{"compound": "Hg2Tl4SeS", "space_group": "P2/m", "method": "SG4", "unit-cell volume [Å³]": 225.2, "number of atoms in the cell": 8}
{"compound": "rucklidgeite (PbBi2Te4)", "method": "rev-vdW-DF2", "cell volume V (hexagonal axes, Z = 3) [Å³]": 729.5}
{"compound": "FeB-type YNi", "method": "B3LYP", "unit-cell volume (Z = 4) [Å³]": 163.8}
{"compound": "Rb2PtC2", "space_group": "P-3m1", "method": "r2SCAN meta-GGA", "volume of the conventional unit cell (5 atoms) [Å³]": 131.6}